Calculated properties

Formula	Space group	Functional	Result
Sc₄Os₇Ge₆	Im3̄m, #229	r2SCAN	plasma energy ħω_p 2.35 eV; √⟨v_F²⟩ 1.92 ×10⁵ m/s; resistivity–mean free path product (ρλ) 19.0 ×10⁻¹⁶ Ω m²; spin polarization P of the electric current -12 %
CaAg₅Ga₂	Immm, #71	r2SCAN	plasma energy ħω_p 5.53 eV; √⟨v_F²⟩ 7.79 ×10⁵ m/s; resistivity–mean free path product (ρλ) 13.7 ×10⁻¹⁶ Ω m²; plasma frequency along the direction where it is lowest 5.26 eV; max. plasma freq. 5.94 eV; product of bulk resistivity and mean free path (ρ0λ) along the optimal axis 12.2 ×10⁻¹⁶ Ω m²
Mn₃Zn	P4/mmm, #123	r2SCAN	plasma energy ħω_p 4.80 eV; √⟨v_F²⟩ 4.85 ×10⁵ m/s; resistivity–mean free path product (ρλ) 10.8 ×10⁻¹⁶ Ω m²; plasma frequency along the direction where it is lowest 4.10 eV; max. plasma freq. 5.12 eV; product of bulk resistivity and mean free path (ρ0λ) along the optimal axis 9.64 ×10⁻¹⁶ Ω m²
Y8RhZn2	C2/m	r2SCAN	plasma energy ħω_p 1.98 eV; √⟨v_F²⟩ 2.65 ×10⁵ m/s; resistivity–mean free path product (ρλ) 35.1 ×10⁻¹⁶ Ω m²; plasma frequency along the direction where it is lowest 1.76 eV; max. plasma freq. 2.25 eV; product of bulk resistivity and mean free path (ρ0λ) along the optimal axis 28.4 ×10⁻¹⁶ Ω m²
BiInTaO₆	P4₂nm, #102	r2SCAN	plasma energy ħω_p 2.29 eV; √⟨v_F²⟩ 3.78 ×10⁵ m/s; resistivity–mean free path product (ρλ) 35.8 ×10⁻¹⁶ Ω m²; plasma frequency along the direction where it is lowest 0.78 eV; max. plasma freq. 2.76 eV; product of bulk resistivity and mean free path (ρ0λ) along the optimal axis 24.9 ×10⁻¹⁶ Ω m²
YScAs	I4/mmm, #139	r2SCAN	plasma energy ħω_p 2.88 eV; √⟨v_F²⟩ 2.87 ×10⁵ m/s; resistivity–mean free path product (ρλ) 18.8 ×10⁻¹⁶ Ω m²; plasma frequency along the direction where it is lowest 2.15 eV; max. plasma freq. 3.18 eV; product of bulk resistivity and mean free path (ρ0λ) along the optimal axis 15.6 ×10⁻¹⁶ Ω m²
Ba₂Zn₁₅In₂	R3̄m, #166	r2SCAN	plasma energy ħω_p 3.52 eV; √⟨v_F²⟩ 6.59 ×10⁵ m/s; resistivity–mean free path product (ρλ) 28.7 ×10⁻¹⁶ Ω m²; plasma frequency along the direction where it is lowest 3.44 eV; max. plasma freq. 3.66 eV; product of bulk resistivity and mean free path (ρ0λ) along the optimal axis 27.1 ×10⁻¹⁶ Ω m²
Sc₂In₂S	R3̄m, #166	r2SCAN	plasma energy ħω_p 4.43 eV; √⟨v_F²⟩ 5.60 ×10⁵ m/s; resistivity–mean free path product (ρλ) 15.0 ×10⁻¹⁶ Ω m²; plasma frequency along the direction where it is lowest 3.17 eV; max. plasma freq. 4.94 eV; product of bulk resistivity and mean free path (ρ0λ) along the optimal axis 12.6 ×10⁻¹⁶ Ω m²
Ta₃Nb₄Co₆	R3̄m, #166	r2SCAN	plasma energy ħω_p 2.11 eV; √⟨v_F²⟩ 1.61 ×10⁵ m/s; resistivity–mean free path product (ρλ) 19.6 ×10⁻¹⁶ Ω m²; plasma frequency along the direction where it is lowest 1.75 eV; max. plasma freq. 2.27 eV; product of bulk resistivity and mean free path (ρ0λ) along the optimal axis 17.2 ×10⁻¹⁶ Ω m²
BaTaTeO₆	P3̄1c, #163	r2SCAN	plasma energy ħω_p 1.78 eV; √⟨v_F²⟩ 2.76 ×10⁵ m/s; resistivity–mean free path product (ρλ) 43.8 ×10⁻¹⁶ Ω m²; plasma frequency along the direction where it is lowest 0.26 eV; max. plasma freq. 2.17 eV; product of bulk resistivity and mean free path (ρ0λ) along the optimal axis 29.5 ×10⁻¹⁶ Ω m²
YPdCuZn	R3m, #160	r2SCAN	plasma energy ħω_p 5.80 eV; √⟨v_F²⟩ 6.65 ×10⁵ m/s; resistivity–mean free path product (ρλ) 10.7 ×10⁻¹⁶ Ω m²; plasma frequency along the direction where it is lowest 3.96 eV; max. plasma freq. 6.53 eV; product of bulk resistivity and mean free path (ρ0λ) along the optimal axis 8.78 ×10⁻¹⁶ Ω m²
Ti₆NiIn₂	P6̄2m, #189	r2SCAN	plasma energy ħω_p 1.34 eV; √⟨v_F²⟩ 1.44 ×10⁵ m/s; resistivity–mean free path product (ρλ) 43.0 ×10⁻¹⁶ Ω m²; plasma frequency along the direction where it is lowest 1.10 eV; max. plasma freq. 1.72 eV; product of bulk resistivity and mean free path (ρ0λ) along the optimal axis 29.8 ×10⁻¹⁶ Ω m²